Mg6Ni16Si7 [Fm-3m] by r²SCAN+rVV10 → shear modulus 87 GPa, Young's modulus 223 GPa